With r2SCAN+rVV10 with HSE06 band edges, we obtain for KI(100) covered by CoSi₂(111) (remark: this method failed a lab check: a barrier's change between two metals on one substrate) a Schottky barrier Φn of 3.09 eV and a Schottky barrier Φp of 1.62 eV.

Calculations on P42/n Hf3Ge(100) on P4/nmm WO3(001) with r2SCAN+rVV10 with HSE06 band edges (remark: this method failed a lab check: a barrier's change between two metals on one substrate) yield a Schottky barrier Φn of -0.820 eV and a Schottky barrier Φp of 2.48 eV.

Calculations on the Pb(111)/LaScO₃(100) interface with r2SCAN+rVV10 with HSE06 band edges yield a Schottky barrier Φn of 2.29 eV.

With r2SCAN with HSE06 band edges, we obtain for InAlAs₂(001) contacted by ZrNi (remark: this method failed its lab check) a Schottky barrier Φn of 0.39 eV and a Schottky barrier Φp of 0.98 eV.